Computed values

Task: estimate the r2SCAN+U result for PdCrF6 (R-3).
Answer: mass density 4.72 g/cm^3

Task: estimate the a learned potential, quasi-harmonic to first order, on a structure that the potential relaxed and DFT didn't result for NaHoIn6 (P4/mmm).
Answer: orientationally averaged coefficient of linear thermal expansion α at 300 K from a machine-learned interatomic potential 25.8 ppm/°C, Grüneisen parameter γ at 300 K (MLIP) 2.18, (∂P/∂T)_V at 300 K from a machine-learned interatomic potential 3.67 MPa/K, α_a(300 K) from a machine-learned interatomic potential 26.2 ppm/°C, linear thermal expansion coefficient along the b axis at 300 K from a machine-learned potential 26.2 ppm/°C and thermal expansion coefficient along the c axis at 300 K from a machine-learned potential 25.2 ppm/°C